Calculated properties

NdSF [P4/nmm], P on S's site | HSE06 hybrid DFT (remark: 4f levels left out) | ε(+/3+) − Ev: 0.87 eV | Ec − ε(+/3+): 1.29 eV | ε(-/+) − Ev: 1.48 eV | Ec − ε(-/+): 0.68 eV
Sn3F8 [P21/c], O substitutional on F, 4e (0.31, 0.04, 0.14) | r2SCAN+rVV10 with HSE06 band edges | ε(-/0) − Ev: 1.92 eV | Ec − ε(-/0): 2.58 eV